{"formula": "Nb₇C₂", "sg": "Cmc2₁, no. 36", "xc": "r²SCAN", "unit cell volume (36 atoms) [Å³]": 559.8, "volume per atom [Å³]": 15.55}
{"formula": "In₂BP₃O₁₂", "sg": "P6₃/m, no. 176", "xc": "r²SCAN", "unit cell volume (36 atoms) [Å³]": 455.4}
{"formula": "silicon monoselenide (SiSe)", "sg": "Cmcm, no. 63", "xc": "r2SCAN+rVV10", "unit cell volume [Å³]": 196.4, "number of atoms in the cell": 8}
{"formula": "Ba₂PtCu", "sg": "Amm2, no. 38", "xc": "PET-OMAD-S (machine-learned potential)", "unit cell volume [Å³]": 231.8, "number of atoms in the cell": 8}
{"formula": "Al₃P₂Sb", "sg": "P3m1, no. 156", "xc": "PBE+D4", "unit cell volume [Å³]": 137.9, "number of formula units Z": 1}
{"formula": "antiperovskite Sr₃PbO", "xc": "LDA", "unit cell volume [Å³]": 128.4, "number of formula units Z": 1}
{"formula": "CsAlSi", "sg": "P6₃/mmc, no. 194", "xc": "r2SCAN+D3(BJ)", "unit cell volume [Å³]": 193.7, "number of formula units Z": 2}
{"formula": "TaW₂Mo₃", "sg": "Pm, no. 6", "xc": "EAM (force field)", "unit cell volume [Å³]": 96.36, "number of formula units Z": 1}
{"formula": "Mn5Fe", "sg": "P1", "xc": "SevenNet-l3i5 (machine-learned potential)", "unit cell volume (Z = 1) [Å³]": 63.83, "volume per atom [Å³]": 10.64}
{"formula": "NbRu5", "sg": "Cmmm", "xc": "r2SCAN+rVV10", "unit cell volume [Å³]": 169.9, "number of atoms in the cell": 12}
{"formula": "BaTiN2", "sg": "P4/nmm", "xc": "TPSS", "unit cell volume [Å³]": 128.3, "number of formula units Z": 2, "volume per atom [Å³]": 16.04}
{"formula": "CrMoPd8", "sg": "P4/m", "xc": "r²SCAN", "remark": "not the ground state", "unit cell volume (10 atoms) [Å³]": 148.3, "volume per atom [Å³]": 14.83}
{"formula": "ordered Hf₀.₅Ti₀.₅N", "sg": "P6̄m2, no. 187", "xc": "PBEsol", "unit cell volume (4 atoms) [Å³]": 41.76}
{"formula": "Ca₃AlN₃", "sg": "P4/mmm, no. 123", "xc": "HSE06", "unit cell volume [Å³]": 114.1, "number of atoms in the cell": 7}
{"formula": "Hf3WC4", "sg": "R-3m", "xc": "r²SCAN", "unit cell volume (hexagonal axes) [Å³]": 566.4, "number of atoms in the cell": 48}
{"formula": "C₁₆H₃₂In₂N₄", "sg": "P1̄, no. 2", "xc": "r2SCAN+rVV10", "unit cell volume [Å³]": 493.6, "number of formula units Z": 1}